DFT results

crystal & symmetry & functional & cell volume V [Å³] & number of atoms in the cell & volume per atom [Å³] \\
\hline
Co$_{3}$Pt & P4/mmm & MACE-MPA-0 (machine-learned potential) & 49.33 & 4 & 12.33 \\